Computed values

When BiAsO4 in I41/a is calculated with r²SCAN+rVV10, the net magnetization is 0.00 Bohr magnetons per atom.

We ran r²SCAN on VPd6Cu5 in Cmmm and found that its net magnetization is 0.00 Bohr magnetons per atom.

When Bi2NiHfO6 in P21/c is calculated with r²SCAN+U+rVV10, the net magnetization is 0.00 Bohr magnetons per atom.

We ran r²SCAN on EuHfAs2 in R-3m and found that its net magnetization is 0.00 Bohr magnetons per atom.

When VSnS3Se in Ima2 ((001) biaxial strain, ε = +1%) is calculated with HSE (remark: doubtful: the cells may be in different spin or electronic states, so their differences needn't come from the stated change), the net magnetization is 0.20 Bohr magnetons per atom.

We ran r²SCAN on Sc3SiC3 in Cmcm and found that its net magnetization is 0.00 Bohr magnetons per atom.

When Fe5Co2Rh in I4/mmm is calculated with DFT-LDA, the net magnetization is 2.20 Bohr magnetons per atom.

We ran HSE06+D3 on gallium germanium telluride (GaGeTe) in P-3m1 and found that its net magnetization is 0.00 Bohr magnetons per atom.

When FeCoPt2 in P4/mmm is calculated with r²SCAN, the net magnetization is 1.50 Bohr magnetons per atom.

We ran DFT-LDA on Mn3Ge in Pm-3m and found that its net magnetization is 1.18 Bohr magnetons per atom. In experiments on Mn3Ge (D0_22, I4/mmm), the saturation moment per atom is 0.23 μB (298 K, composition Mn3.4Ge).

When Fe2Ga3Si in Fd-3m is calculated with r²SCAN, the net magnetization is 0.00 Bohr magnetons per atom.

We ran r²SCAN on NbCoRu in C2/m and found that its net magnetization is 0.00 Bohr magnetons per atom.